{"compound": "trigonal AgMnCrF6", "space_group": "P321, No. 150", "method": "PBE+U", "remark": "another spin order may be lower", "M_tot per f.u. [μ_B]": 8.00}
{"compound": "orthorhombic KAc2UO6", "space_group": "Pnnm, No. 58", "method": "r2SCAN+U", "M_tot per f.u. [μ_B]": 1.0}
{"compound": "LaCuSeS", "space_group": "Pnma", "method": "DFT (PBE)", "M_tot per f.u. [μ_B]": 0.00}
{"compound": "monoclinic NiCo2Se4", "method": "r2SCAN meta-GGA", "M_tot per f.u. [μ_B]": 0.00}
{"compound": "orthorhombic LiHgPu2O8", "space_group": "Cmmm, No. 65", "method": "r2SCAN+U", "M_tot per f.u. [μ_B]": 3.0}
{"compound": "tetragonal CaScCF", "space_group": "I41/a, No. 88", "method": "r2SCAN meta-GGA", "M_tot per f.u. [μ_B]": 0.00}
{"compound": "tetragonal magnesium arsenide (Mg3As2)", "space_group": "P42/nmc, No. 137", "method": "r2SCAN+rVV10", "M_tot per f.u. [μ_B]": 0.00}
{"compound": "CuTlF4", "space_group": "R-3m", "method": "PBE+U", "remark": "another spin order may be lower", "M_tot per f.u. [μ_B]": 0.65}
{"compound": "hexagonal LaCl2F", "space_group": "P63/mmc, No. 194", "method": "optB86b-vdW", "M_tot per f.u. [μ_B]": 0.00}
{"compound": "trigonal AuGeTe", "space_group": "P-3m1, No. 164", "method": "r2SCAN+rVV10", "M_tot per f.u. [μ_B]": 0.00}
{"compound": "SrMg2Au4", "space_group": "I4/mmm", "method": "r2SCAN meta-GGA", "M_tot per f.u. [μ_B]": 0.00}
{"compound": "orthorhombic GeNbO4", "space_group": "Pna21, No. 33", "method": "r2SCAN meta-GGA", "M_tot per f.u. [μ_B]": 0.00}
{"compound": "TbPdAs", "space_group": "Pnma", "method": "r2SCAN meta-GGA", "remark": "4f moments left out", "M_tot per f.u. [μ_B]": 0.00}
{"compound": "rhombohedral MgIn(CN2)N", "space_group": "R3m, No. 160", "method": "r2SCAN meta-GGA", "M_tot per f.u. [μ_B]": 0.00}
{"compound": "trigonal CaZn7O8", "space_group": "P3m1, No. 156", "method": "r2SCAN meta-GGA", "M_tot per f.u. [μ_B]": 0.00}
{"compound": "hexagonal Sc3Ga", "space_group": "P63/mmc, No. 194", "method": "r2SCAN meta-GGA", "M_tot per f.u. [μ_B]": 1.8}
{"compound": "rhombohedral Na4HgP2", "space_group": "R-3m, No. 166", "method": "HSE06 hybrid DFT", "M_tot per f.u. [μ_B]": 0.00}
{"compound": "In8TcAs7S32", "space_group": "I-4", "method": "r2SCAN meta-GGA", "remark": "the magnetic order is undecided", "M_tot per f.u. [μ_B]": 2.00}
{"compound": "triclinic Mg2CoAs2O8", "space_group": "P-1, No. 2", "method": "HSE06 hybrid DFT", "remark": "another spin order may be lower", "M_tot per f.u. [μ_B]": 3.00}
{"compound": "monoclinic Na3Cr2FeO6", "space_group": "C2/m, No. 12", "method": "PBE+U", "M_tot per f.u. [μ_B]": 0.00}
{"compound": "monoclinic Al4Si3O12", "space_group": "C2/c, No. 15", "method": "r2SCAN meta-GGA", "M_tot per f.u. [μ_B]": 0.00}
{"compound": "hexagonal RbGe3NbO9", "space_group": "P-6c2, No. 188", "method": "r2SCAN+rVV10", "M_tot per f.u. [μ_B]": 0.00}
{"compound": "FeSiO3", "space_group": "Pmma", "method": "r2SCAN meta-GGA", "remark": "another spin order may be lower", "M_tot per f.u. [μ_B]": 4.0}
{"compound": "AgZnGaTe3", "space_group": "I-42d", "method": "r2SCAN+rVV10", "M_tot per f.u. [μ_B]": 0.00}
{"compound": "NiCu", "space_group": "Pm-3m", "method": "DFT (PBEsol)", "M_tot per f.u. [μ_B]": 0.18}
{"compound": "BaYFe4O7", "space_group": "I-4", "method": "DFT (PBEsol)", "remark": "another spin order may be lower", "M_tot per f.u. [μ_B]": 17.00}
{"compound": "Li3Co2TaO6", "space_group": "C2/m", "method": "mBJ", "remark": "another spin order may be lower", "M_tot per f.u. [μ_B]": 6.0}
{"compound": "Fe4AsPCl2", "space_group": "P4mm", "method": "DFT-LDA", "remark": "another spin order may be lower", "M_tot per f.u. [μ_B]": 8.74}
{"compound": "orthorhombic MnP4O12", "space_group": "Pbcn, No. 60", "method": "r2SCAN+U", "M_tot per f.u. [μ_B]": 3.00}
{"compound": "monoclinic BaB5C2N2H3", "space_group": "Cm, No. 8", "method": "HSE06 hybrid DFT", "M_tot per f.u. [μ_B]": 0.00}
{"compound": "hexagonal Ca3TiCP2", "space_group": "P-6m2, No. 187", "method": "DFT (PBE)", "M_tot per f.u. [μ_B]": 0.00}
{"compound": "rhombohedral bismuth ferrite", "space_group": "R3c, No. 161", "method": "vdW-DF-cx", "M_tot per f.u. [μ_B]": 0.00}